Formula & Space group & Theory & Result \\
\hline
C16H13BrO & No. 2 & r2SCAN+rVV10 & nearest neighbours (C–H) 1.08 Å; nearest neighbours (C–O) 1.23 Å; nearest neighbours (C–C) 1.34 Å; nearest neighbours (C–Br) 1.90 Å \\
Mg-Pd-Au compound MgPd3Au2 & No. 65 & r²SCAN & nearest neighbours (Mg–Pd) 2.71 Å; nearest neighbours (Pd–Au) 2.75 Å \\
Cu5PtCl12 (copper platinum chloride) & No. 12 & r2SCAN+U+rVV10 & nearest neighbours (Cu–Cl) 2.30 Å; nearest neighbours (Pt–Cl) 2.33 Å \\
Ti-Rh-Zn compound TiRhZn2 & No. 11 & r²SCAN & nearest neighbours (Zn–Zn) 2.51 Å; nearest neighbours (Ti–Rh) 2.57 Å \\
La-Ru-Pd compound La3Ru2Pd & No. 123 & r²SCAN & nearest neighbours (La–Ru) 3.06 Å; nearest neighbours (La–Pd) 3.18 Å \\
Na2Au3TlAs2 (sodium gold thallium arsenide) & No. 166 & r²SCAN & nearest neighbours (Au–As) 2.53 Å; nearest neighbours (Na–As) 2.96 Å; nearest neighbours (Tl–As) 3.60 Å \\
Pd-Pt-Bi compound Pd7Pt2Bi2 & No. 44 & r²SCAN & nearest neighbours (Pd–Pt) 2.74 Å; nearest neighbours (Pd–Pd) 2.76 Å; nearest neighbours (Pd–Bi) 2.77 Å \\
Pt-Bi compound PtBi5 & No. 8 & r2SCAN+rVV10 & nearest neighbours (Pt–Bi) 2.77 Å; nearest neighbours (Bi–Bi) 3.06 Å \\
W-Pt-Cu compound WPtCu & No. 129 & r²SCAN & nearest neighbours (Cu–Cu) 2.47 Å; nearest neighbours (Pt–Cu) 2.69 Å; nearest neighbours (W–Pt) 2.73 Å \\
Ag2FeGaO4 (silver iron gallium oxide) & No. 164 & r2SCAN+U & nearest neighbours (Ga–O) 2.00 Å; nearest neighbours (Fe–O) 2.03 Å; nearest neighbours (Ag–O) 2.09 Å \\
Ca-Pt-Bi compound Ca4Pt3Bi8 & No. 115 & r2SCAN+rVV10 & nearest neighbours (Pt–Bi) 2.72 Å; nearest neighbours (Ca–Pt) 3.14 Å; nearest neighbours (Bi–Bi) 3.29 Å \\
C6H5CuN4O2S & No. 14 & r2SCAN+rVV10 & nearest neighbours (Cu–N) 1.91 Å \\
BrClCsCu2I & No. 11 & r2SCAN+rVV10 & nearest neighbours (Cu–Cl) 2.32 Å; nearest neighbours (Cu–Br) 2.50 Å; nearest neighbours (Cu–I) 2.64 Å; nearest neighbours (Cs–Cl) 3.55 Å \\
RhSiTe3 & R-3 & r2SCAN+rVV10 & nearest neighbours (Si–Si) 2.27 Å; nearest neighbours (Si–Te) 2.54 Å; nearest neighbours (Rh–Te) 2.68 Å \\
CaMg3 & P63/mmc & r²SCAN & nearest neighbours (Mg–Mg) 3.24 Å; nearest neighbours (Ca–Mg) 3.36 Å \\
Tl2LaCeS4 (thallium lanthanum cerium sulfide) & No. 10 & r2SCAN+rVV10 & nearest neighbours (Ce–S) 2.86 Å; nearest neighbours (La–S) 2.89 Å; nearest neighbours (Tl–S) 3.24 Å \\